{"formula": "gallium bismide", "sg": "P6₃/mmc", "xc": "LDA", "unit-cell volume (4 atoms) [Å³]": 99.73}
{"formula": "CsCl-type SiRu", "sg": "Pm3̄m", "xc": "PBE", "unit cell volume (2 atoms) [Å³]": 25.34, "volume per atom [Å³]": 12.67}
{"formula": "Zn₂PI", "sg": "R3̄m", "xc": "MACE-MPA-0 (machine-learned potential)", "unit-cell volume (hexagonal axes) [Å³]": 262.5, "number of formula units Z": 3}
{"formula": "BaZn3Ga4", "sg": "P4/mmm", "xc": "r²SCAN", "unit-cell volume (Z = 1) [Å³]": 161.4}
{"formula": "CaPbTi₂O₆", "sg": "P4mm", "xc": "LDA", "unit-cell volume (10 atoms) [Å³]": 116.4, "volume per atom [Å³]": 11.64}
{"formula": "Re₂RuOs", "sg": "P6̄m2", "xc": "r²SCAN", "unit cell volume [Å³]": 56.76, "number of atoms in the cell": 4}
{"formula": "K₅H₄F", "sg": "R3̄m", "xc": "vdW-DF", "unit cell volume (hexagonal axes, 30 atoms) [Å³]": 689.0}
{"formula": "paramontroseite vanadium(IV) oxide", "xc": "r²SCAN", "volume of the conventional unit cell [Å³]": 126.6, "number of atoms in the cell": 12}
{"formula": "beta-HfMo2O8", "sg": "C2/c", "xc": "PBEsol", "volume of the unit cell (44 atoms) [Å³]": 558.6}
{"formula": "MnIn₂₃As₇TeSe₂₄", "sg": "Cm", "xc": "r2SCAN+rVV10", "cell volume V [Å³]": 3283, "number of formula units Z": 2}
{"formula": "K₄NaCl₅", "sg": "C2/m", "xc": "LDA", "cell volume [Å³]": 531.9, "number of atoms in the cell": 20, "volume per atom [Å³]": 26.59}
{"formula": "trigonal Se", "sg": "P3221", "xc": "LDA", "cell volume V (3 atoms) [Å³]": 68.47}
{"formula": "TaW₂", "sg": "I4/mmm", "xc": "PBEsol", "cell volume V [Å³]": 97.51, "number of atoms in the cell": 6}
{"formula": "SrMg₂Te₃", "sg": "Pnma", "xc": "r2SCAN+rVV10", "cell volume V [Å³]": 728.6, "number of atoms in the cell": 24, "volume per atom [Å³]": 30.36}
{"formula": "HfTi₄N₆", "sg": "C2/m", "xc": "r²SCAN", "volume of the conventional unit cell [Å³]": 232.1, "number of atoms in the cell": 22}
{"formula": "AgPbBr₄", "sg": "P2₁/c", "xc": "r2SCAN+rVV10", "cell volume V [Å³]": 375.8, "number of atoms in the cell": 12}
{"formula": "Li4PtGaO6", "sg": "C2", "xc": "r²SCAN", "conventional cell volume [Å³]": 213.8, "number of atoms in the cell": 24}
{"formula": "MgLaScCd", "sg": "F4̄3m", "xc": "HSE03", "cell volume V (16 atoms) [Å³]": 430.4}
{"formula": "B2 ScCu", "sg": "Pm3̄m", "xc": "SCAN", "unit cell volume [Å³]": 33.59, "number of formula units Z": 1, "volume per atom [Å³]": 16.79}
{"formula": "Na₂YbGeO₄", "sg": "I4̄2m", "xc": "r²SCAN", "unit cell volume [Å³]": 238.7, "number of formula units Z": 2, "volume per atom [Å³]": 14.92}
{"formula": "Ta7Ge4", "sg": "C2/m", "xc": "r²SCAN", "cell volume V [Å³]": 367.0, "number of atoms in the cell": 22}
{"formula": "TaSnS₄", "sg": "P2/m", "xc": "PBE+D3(BJ)", "volume of the conventional unit cell [Å³]": 127.8, "number of formula units Z": 1}
{"formula": "RbK2SbCl6", "sg": "R3", "xc": "r2SCAN+rVV10", "cell volume (hexagonal axes, Z = 3) [Å³]": 1000}
{"formula": "NaCaAlF₆", "sg": "P6̄c2", "xc": "r²SCAN", "unit-cell volume [Å³]": 230.8, "number of atoms in the cell": 18, "volume per atom [Å³]": 12.82}
{"formula": "ZnAl₃", "sg": "Pm3̄m", "xc": "r²SCAN", "unit-cell volume [Å³]": 62.72, "number of formula units Z": 1, "volume per atom [Å³]": 15.68}
{"formula": "Hf₅ZrN₈", "sg": "I4̄", "xc": "PET-OMat-S (machine-learned potential)", "unit cell volume [Å³]": 436.7, "number of atoms in the cell": 28}
{"formula": "MoBO₃", "sg": "R3̄c", "xc": "r2SCAN+U", "cell volume (hexagonal axes) [Å³]": 305.4, "number of formula units Z": 6, "volume per atom [Å³]": 10.18}
{"formula": "Mn₃WO₆", "sg": "R3̄", "xc": "r²SCAN", "unit cell volume (hexagonal axes) [Å³]": 702.0, "number of atoms in the cell": 60, "volume per atom [Å³]": 11.70}
{"formula": "copper dichloride", "sg": "C2/c", "xc": "r²SCAN", "cell volume [Å³]": 271.1, "number of atoms in the cell": 12}
{"formula": "ScMoN₂", "sg": "Pmm2", "xc": "r²SCAN", "unit cell volume (4 atoms) [Å³]": 42.93}
{"formula": "Sc₆SnSb₂Se₃", "sg": "C2/m", "xc": "r²SCAN", "unit cell volume [Å³]": 550.3, "number of atoms in the cell": 24}
{"formula": "BaIrSnO₆", "sg": "P312", "xc": "r²SCAN", "cell volume V (Z = 1) [Å³]": 142.9}